Task: estimate the HSE06 hybrid DFT result for a S–S defect pair (S_O–S_O) in monoclinic HfO2 (space group P21/c) (remark: a level of S_O–S_O may be missing).
Answer: association energy (positive = bound) for (S_O-S_O)•••• formed from S_O•• + S_O•• 0.36 eV, association energy (positive = bound) for (S_O-S_O)•• formed from S_O× + S_O•• 1.37 eV, association energy (positive = bound) for (S_O-S_O)× formed from S_O× + S_O× 0.50 eV and association energy (positive = bound) for (S_O-S_O)′ formed from S_O′ + S_O× 0.58 eV

Task: estimate the r2SCAN+rVV10 result for GaAlS3 (space group C2/m).
Answer: vertical distance between the top and bottom atoms of a layer 8.24 angstrom, center-to-center distance between adjacent layers in the bulk 9.89 angstrom and distance of closest approach between atoms of different layers 3.58 angstrom